Computed values

Q: What does hybrid DFT (HSE06) give for the rhombohedral scandium carbodiimide(10-11) surface (space group R-3c) (CN2 termination above N, from the bulk band edges)?
A: The E_vac − E_CBM is 3.25 eV.

Q: What does hybrid DFT (HSE06) give for skutterudite cobalt triarsenide?
A: The formation energy is -0.26 eV atom⁻¹.

Q: What does DFT (r2SCAN) give for orthorhombic Ca3P4 (space group Fdd2)?
A: The E_nonpolar − E_polar is 211 meV atom⁻¹.

Q: What does DFT (r2SCAN) give for the orthorhombic tantalum monoboride(130) surface (space group Cmcm)?
A: The E_vac − E_F is 4.67 eV.
Measurements on TaB (Cmcm) find a work function of 2.9 eV.